Calculated properties

compound, symmetry, case, functional, remark, result
CsKBaMnBr6, P3m1, -, PBEsol+DMFT, -, maximum PM-phase persistent d-shell moment 4.876 μ_B; highest instantaneous on-site magnetic moment of the d electrons 4.888 μ_B
MnAl2I6Br2, C2/m, -, r2SCAN+U+rVV10, -, electron effective mass m* 3.30 m_0
K₄RhSbCl₁₂, "P4/mmm, tetragonal", -, r2SCAN+rVV10, -, formation energy per atom -1.60 eV per atom
ScMnFeGe₂, "I-4m2, tetragonal", -, DFT-r2SCAN, -, μ0M 0.76 T; spin polarization ratio at the Fermi level 28 %
Ca₂BiGaO₆, "P2₁/c, monoclinic", "vacant Ga site, in equilibrium with the phases into which the crystal would decompose", r2SCAN with HSE06 band edges, further charges may be stable, defect formation energy E^f for a mid-gap Fermi level 4.23 eV
BaCo₃(P₂O₇)₂, "P2₁/c, monoclinic", -, r2SCAN+U, -, critical temperature for antiferromagnetic order 10 K; TMF 15 K; paramagnetic Curie–Weiss temperature -3.0 K; width of the magnon spectrum 3.8 meV; spin-wave velocity vsw (maximum) 0.94 km s⁻¹; velocity of the slowest spin waves 0.55 km s⁻¹
Ti₄RhPd, "P4/mmm, tetragonal", -, DFT-r2SCAN, -, bulk modulus K 162 GPa
Sc2NSe, R-3m, -, DFT-r2SCAN, -, electric field gradient Vzz at Sc 0.64 ×10²¹ V/m²; η of the EFG at Sc 0.00; magnitude of CQ(Sc) 3.39 MHz; highest NQR transition frequency for Sc 0.726 MHz; electric field gradient Vzz at N -0.23 ×10²¹ V/m²; η of the EFG at N 0.00
CaLaCu2, P21/m, -, DFT-r2SCAN, -, interband contribution to ε2 at 0.5 eV 75; interband contribution to ε2 at 0.75 eV 47; interband contribution to ε2 at 1 eV 32; interband contribution to ε2 at 1.25 eV 29; interband contribution to ε2 at 1.5 eV 23; interband contribution to ε2 at 2 eV 12
TiSe2, P-6m2, -, r2SCAN+rVV10, -, formation energy per atom -1.17 eV per atom
LuBiO₃, "C2/c, monoclinic", Sn substituting for Bi, DFT-HSE06, -, (+/-) level relative to the valence band maximum 2.53 eV; (+/-) level's depth below the conduction band minimum 1.57 eV
Ni₂Be₄Si, "P6₃mc, hexagonal", -, DFT-r2SCAN, -, bare conduction-electron plasma energy Ep 2.44 eV; lowest principal unscreened plasma frequency 2.34 eV; lowest plasmon excitation energy 21.30 eV; solar energy absorption of an opaque layer 44 %; fraction of daylight transmitted by a 10-nm-thick film 17 %; width of the photon-energy range with hyperbolic dispersion 0.00 eV